Computed values

1. MgPdAu2 [I-4m2]: r2SCAN meta-GGA electronic DOS at the Fermi energy 0.23 per eV per atom